monoclinic Ca2VO4 (calcium vanadium oxide) (P2_1/c) was studied in r²SCAN+U, where its AFM ordering temperature (TN) equals 4.6 K, its magnetic transition temperature from mean-field theory (MFT) equals 16 K, its θCW equals -11 K, its magnon energy bandwidth equals 7.4 meV, its maximum magnon propagation speed equals 2.9 km/s and its minimum magnon velocity v_min equals 0.89 km/s.
Within r²SCAN+U, K2NiMo2O8 (Cmce) is found to have an AFM ordering temperature (TN) of 1.3 K, a magnetic transition temperature from mean-field theory (MFT) of 14 K, a θCW of -11 K, a magnon energy bandwidth of 1.9 meV and a maximum magnon propagation speed of 1.0 km/s.
triclinic Cr3(P2O7)2 (P-1) was studied in r²SCAN+U, where its AFM ordering temperature (TN) equals 13 K, its magnetic transition temperature from mean-field theory (MFT) equals 29 K, its θCW equals 20 K, its magnon energy bandwidth equals 8.1 meV, its maximum magnon propagation speed equals 0.62 km/s and its minimum magnon velocity v_min equals 0.33 km/s.
triclinic MgNb4VO12 (magnesium niobium vanadium oxide) (P1) was studied in r²SCAN+U, where its AFM ordering temperature (TN) equals 4.5 K, its magnetic transition temperature from mean-field theory (MFT) equals 12 K, its θCW equals -8.9 K, its magnon energy bandwidth equals 2.5 meV, its maximum magnon propagation speed equals 1.6 km/s and its minimum magnon velocity v_min equals 0.37 km/s.
orthorhombic LiCoMnO4 (lithium cobalt manganese oxide) (Imma) was studied in r²SCAN+U, where its AFM ordering temperature (TN) equals 12 K, its magnetic transition temperature from mean-field theory (MFT) equals 30 K, its θCW equals 18 K, its magnon energy bandwidth equals 13 meV, its maximum magnon propagation speed equals 0.62 km/s and its minimum magnon velocity v_min equals 0.49 km/s.
Within r²SCAN+U+rVV10, monoclinic CuSO4 (P2_1/m) is found to have an AFM ordering temperature (TN) of 10 K, a magnetic transition temperature from mean-field theory (MFT) of 20 K, a θCW of -15 K, a magnon energy bandwidth of 11 meV, a maximum magnon propagation speed of 5.1 km/s and a minimum magnon velocity v_min of 1.9 km/s. Measurements on CuSO4 (CuSO4 type, Pnma) find a Néel temperature of 35 K. Measurements on CuSO4 (Pnma) find a Curie-Weiss temperature of -72 K (magnetic susceptibility).
cubic TiTaMoCo intermetallic (F-43m) was studied in r2SCAN meta-GGA, where its AFM ordering temperature (TN) equals 237 K, its magnetic transition temperature from mean-field theory (MFT) equals 306 K and its θCW equals 49 K.
rhombohedral CaNi2(PO4)2 (R-3) was studied in r²SCAN+U, where its AFM ordering temperature (TN) equals 13 K, its magnetic transition temperature from mean-field theory (MFT) equals 23 K, its θCW equals -22 K, its magnon energy bandwidth equals 5.9 meV, its maximum magnon propagation speed equals 3.3 km/s and its minimum magnon velocity v_min equals 0.29 km/s.